DFT results

According to HSE06, W on Hf's site next to a vacancy of O in HfZrO4 [Pc] (an ordered alloy) (remark: some electrons of W_Hf–v_O(-4) may be the host's own; shallow levels aren't counted) has a lowest stable q of -4 e.